Computed values

[r2SCAN] PtYGeSi (Cmcm, #63): reflectance (450 nm) = 46 %, reflectance (550 nm) = 48 %, reflectance (633 nm) = 49 %, reflectance (650 nm) = 49 %
[r2SCAN] Au₂Ni₂Y₅ (Cmce, #64): reflectance (450 nm) = 50 %, reflectance (550 nm) = 53 %, reflectance (633 nm) = 52 %, reflectance (650 nm) = 53 %
[r2SCAN] Sn₂AlPd₈ (Immm, #71): reflectance (450 nm) = 58 %, reflectance (550 nm) = 61 %, reflectance (633 nm) = 62 %, reflectance (650 nm) = 62 %
[r2SCAN] Rh2Ir7Pt (P-1): reflectance (450 nm) = 76 %, reflectance (550 nm) = 76 %, reflectance (633 nm) = 77 %, reflectance (650 nm) = 77 %
[r2SCAN] Pd₃NiCa₂Ge₄ (P4̄m2, #115): reflectance (450 nm) = 50 %, reflectance (550 nm) = 60 %, reflectance (633 nm) = 68 %, reflectance (650 nm) = 69 %
[r2SCAN] Bi₂Hf₄SbP (P3̄m1, #164): reflectance (450 nm) = 48 %, reflectance (550 nm) = 46 %, reflectance (633 nm) = 47 %, reflectance (650 nm) = 48 %
[r2SCAN] Zn₂Ni₅Ce₂ (R3̄m, #166): reflectance (450 nm) = 57 %, reflectance (550 nm) = 60 %, reflectance (633 nm) = 63 %, reflectance (650 nm) = 63 %
[r2SCAN] MnMgLaGe₂ (I4̄m2, #119): reflectance (450 nm) = 47 %, reflectance (550 nm) = 49 %, reflectance (633 nm) = 50 %, reflectance (650 nm) = 49 %
[r2SCAN] Zn₆PtCa₂ (P3̄m1, #164): reflectance (450 nm) = 68 %, reflectance (550 nm) = 72 %, reflectance (633 nm) = 75 %, reflectance (650 nm) = 75 %
[r2SCAN] Zn₃CuY₄ (P4/mmm, #123): reflectance (450 nm) = 45 %, reflectance (550 nm) = 47 %, reflectance (633 nm) = 48 %, reflectance (650 nm) = 48 %
[r2SCAN] Ir₂MnHf₃ (Cmmm, #65): reflectance (450 nm) = 51 %, reflectance (550 nm) = 52 %, reflectance (633 nm) = 51 %, reflectance (650 nm) = 51 %
[r2SCAN] AlGaIrCa (C2/m, #12): reflectance (450 nm) = 44 %, reflectance (550 nm) = 51 %, reflectance (633 nm) = 59 %, reflectance (650 nm) = 60 %